Within r²SCAN, the Sc-Fe-Sn compound ScFe6Sn6 in P6/mmm, #191 is found to have an rms vibrational amplitude of scandium along a single axis at T = 0 K of 0.050 Å, an rms vibrational amplitude of iron along a single axis at T = 0 K of 0.042 Å and an rms vibrational amplitude of tin along a single axis at T = 0 K of 0.035 Å.
Ba3YRu2O9 (barium yttrium ruthenium oxide) in P6_3/mmc, #194 was studied in r²SCAN, where its rms vibrational amplitude of barium along a single axis at T = 0 K equals 0.039 Å, its rms vibrational amplitude of yttrium along a single axis at T = 0 K equals 0.033 Å, its rms vibrational amplitude of ruthenium along a single axis at T = 0 K equals 0.030 Å and its rms vibrational amplitude of oxygen along a single axis at T = 0 K equals 0.062 Å.
Within r²SCAN, CuYOTe in P4/nmm, #129 is found to have an rms vibrational amplitude of yttrium along a single axis at T = 0 K of 0.038 Å, an rms vibrational amplitude of copper along a single axis at T = 0 K of 0.058 Å, an rms vibrational amplitude of oxygen along a single axis at T = 0 K of 0.055 Å and an rms vibrational amplitude of tellurium along a single axis at T = 0 K of 0.040 Å.
Within r²SCAN, Ag2ZnSnS4 in I-4 is found to have an rms vibrational amplitude of silver along a single axis at T = 0 K of 0.056 Å, an rms vibrational amplitude of zinc along a single axis at T = 0 K of 0.051 Å, an rms vibrational amplitude of tin along a single axis at T = 0 K of 0.040 Å and an rms vibrational amplitude of sulfur along a single axis at T = 0 K of 0.054 Å.
MnSc2VO6 (manganese scandium vanadium oxide) in P1, #1 was studied in r²SCAN+U, where its rms vibrational amplitude of manganese along a single axis at T = 0 K equals 0.043 Å, its rms vibrational amplitude of scandium along a single axis at T = 0 K equals 0.041 Å, its rms vibrational amplitude of vanadium along a single axis at T = 0 K equals 0.038 Å and its rms vibrational amplitude of oxygen along a single axis at T = 0 K equals 0.055 Å.
NiAs-type titanium monoarsenide was studied in r²SCAN, where its rms vibrational amplitude of titanium along a single axis at T = 0 K equals 0.043 Å and its rms vibrational amplitude of arsenic along a single axis at T = 0 K equals 0.037 Å.
SrWN3 in C2/m was studied in r²SCAN, where its rms vibrational amplitude of strontium along a single axis at T = 0 K equals 0.040 Å, its rms vibrational amplitude of tungsten along a single axis at T = 0 K equals 0.027 Å and its rms vibrational amplitude of nitrogen along a single axis at T = 0 K equals 0.056 Å.
Within r²SCAN+rVV10, AgZn2GaTe4 (silver zinc gallium telluride) in I-42m, #121 is found to have an rms vibrational amplitude of silver along a single axis at T = 0 K of 0.050 Å, an rms vibrational amplitude of zinc along a single axis at T = 0 K of 0.051 Å, an rms vibrational amplitude of gallium along a single axis at T = 0 K of 0.046 Å and an rms vibrational amplitude of tellurium along a single axis at T = 0 K of 0.040 Å.
Within r²SCAN, LiYS2 (lithium yttrium sulfide) in R-3m, #166 is found to have an rms vibrational amplitude of lithium along a single axis at T = 0 K of 0.118 Å, an rms vibrational amplitude of yttrium along a single axis at T = 0 K of 0.040 Å and an rms vibrational amplitude of sulfur along a single axis at T = 0 K of 0.052 Å.
Sr3CuFe2O8 (strontium copper iron oxide) in Pmm2, #25 was studied in r²SCAN+U, where its rms vibrational amplitude of strontium along a single axis at T = 0 K equals 0.039 Å, its rms vibrational amplitude of copper along a single axis at T = 0 K equals 0.038 Å, its rms vibrational amplitude of iron along a single axis at T = 0 K equals 0.036 Å and its rms vibrational amplitude of oxygen along a single axis at T = 0 K equals 0.063 Å.
CuInSe2 in I-42m was studied in r²SCAN+rVV10, where its rms vibrational amplitude of copper along a single axis at T = 0 K equals 0.059 Å, its rms vibrational amplitude of indium along a single axis at T = 0 K equals 0.045 Å and its rms vibrational amplitude of selenium along a single axis at T = 0 K equals 0.048 Å.
Ag2CuMnO4 in P2/m was studied in r²SCAN+U, where its rms vibrational amplitude of silver along a single axis at T = 0 K equals 0.041 Å, its rms vibrational amplitude of copper along a single axis at T = 0 K equals 0.040 Å, its rms vibrational amplitude of manganese along a single axis at T = 0 K equals 0.036 Å and its rms vibrational amplitude of oxygen along a single axis at T = 0 K equals 0.054 Å.
NiAlCr4S8 in F-43m was studied in r²SCAN, where its rms vibrational amplitude of nickel along a single axis at T = 0 K equals 0.045 Å, its rms vibrational amplitude of aluminum along a single axis at T = 0 K equals 0.049 Å, its rms vibrational amplitude of chromium along a single axis at T = 0 K equals 0.041 Å and its rms vibrational amplitude of sulfur along a single axis at T = 0 K equals 0.047 Å.
CaCuP (calcium copper phosphide) in P6_3/mmc, #194 was studied in r²SCAN, where its rms vibrational amplitude of calcium along a single axis at T = 0 K equals 0.050 Å, its rms vibrational amplitude of copper along a single axis at T = 0 K equals 0.045 Å and its rms vibrational amplitude of phosphorus along a single axis at T = 0 K equals 0.050 Å.
Within r²SCAN, CaGeSeO6 in P-31c, #163 is found to have an rms vibrational amplitude of calcium along a single axis at T = 0 K of 0.048 Å, an rms vibrational amplitude of germanium along a single axis at T = 0 K of 0.034 Å, an rms vibrational amplitude of selenium along a single axis at T = 0 K of 0.031 Å and an rms vibrational amplitude of oxygen along a single axis at T = 0 K of 0.052 Å.
Ca3BN3 in P6_3/m, #176 was studied in r²SCAN, where its rms vibrational amplitude of calcium along a single axis at T = 0 K equals 0.047 Å, its rms vibrational amplitude of boron along a single axis at T = 0 K equals 0.054 Å and its rms vibrational amplitude of nitrogen along a single axis at T = 0 K equals 0.057 Å.
Within r²SCAN, RbHB2P2O9 in P2_1/c, #14 is found to have an rms vibrational amplitude of rubidium along a single axis at T = 0 K of 0.058 Å, an rms vibrational amplitude of hydrogen along a single axis at T = 0 K of 0.124 Å, an rms vibrational amplitude of boron along a single axis at T = 0 K of 0.053 Å, an rms vibrational amplitude of phosphorus along a single axis at T = 0 K of 0.042 Å and an rms vibrational amplitude of oxygen along a single axis at T = 0 K of 0.058 Å.
Within r²SCAN+rVV10, Zn2SnSe4 (zinc tin selenide) in I-42m, #121 is found to have an rms vibrational amplitude of zinc along a single axis at T = 0 K of 0.049 Å, an rms vibrational amplitude of tin along a single axis at T = 0 K of 0.039 Å and an rms vibrational amplitude of selenium along a single axis at T = 0 K of 0.044 Å.
Within r²SCAN, HfCu2Te2Se in C2/m, #12 is found to have an rms vibrational amplitude of copper along a single axis at T = 0 K of 0.050 Å, an rms vibrational amplitude of hafnium along a single axis at T = 0 K of 0.033 Å, an rms vibrational amplitude of tellurium along a single axis at T = 0 K of 0.037 Å and an rms vibrational amplitude of selenium along a single axis at T = 0 K of 0.041 Å.
Within r²SCAN, BiYCaSrO6 in P-1, #2 is found to have an rms vibrational amplitude of strontium along a single axis at T = 0 K of 0.040 Å, an rms vibrational amplitude of calcium along a single axis at T = 0 K of 0.053 Å, an rms vibrational amplitude of yttrium along a single axis at T = 0 K of 0.034 Å, an rms vibrational amplitude of bismuth along a single axis at T = 0 K of 0.026 Å and an rms vibrational amplitude of oxygen along a single axis at T = 0 K of 0.061 Å.
Bi2Se2S in R-3m, #166 was studied in r²SCAN+rVV10, where its rms vibrational amplitude of bismuth along a single axis at T = 0 K equals 0.037 Å, its rms vibrational amplitude of selenium along a single axis at T = 0 K equals 0.045 Å and its rms vibrational amplitude of sulfur along a single axis at T = 0 K equals 0.058 Å.
Within r²SCAN, β-Mg24Y5 is found to have an rms vibrational amplitude of yttrium along a single axis at T = 0 K of 0.044 Å and an rms vibrational amplitude of magnesium along a single axis at T = 0 K of 0.066 Å.
Within r²SCAN, Mg6CdZnO8 (magnesium cadmium zinc oxide) in P4/mmm, #123 is found to have an rms vibrational amplitude of magnesium along a single axis at T = 0 K of 0.049 Å, an rms vibrational amplitude of cadmium along a single axis at T = 0 K of 0.032 Å, an rms vibrational amplitude of zinc along a single axis at T = 0 K of 0.041 Å and an rms vibrational amplitude of oxygen along a single axis at T = 0 K of 0.054 Å.
the Ti-Pd-Ga-Bi compound Ti2Pd2GaBi in I-42d, #122 was studied in r²SCAN, where its rms vibrational amplitude of titanium along a single axis at T = 0 K equals 0.043 Å, its rms vibrational amplitude of palladium along a single axis at T = 0 K equals 0.036 Å, its rms vibrational amplitude of gallium along a single axis at T = 0 K equals 0.042 Å and its rms vibrational amplitude of bismuth along a single axis at T = 0 K equals 0.030 Å.